Calculated properties

YAgTeSe (P21) | r²SCAN+rVV10 | effective hole mass parallel to b 0.32 m_0 | hole mass 10° off the bc-plane normal 0.46 m_0 | m_h* (10° from c) 0.67 m_0
Na2MgNpSe4 (P2/m, monoclinic) | r²SCAN | effective hole mass parallel to b 0.61 m_0 | m_h* (3° from c) 11 m_0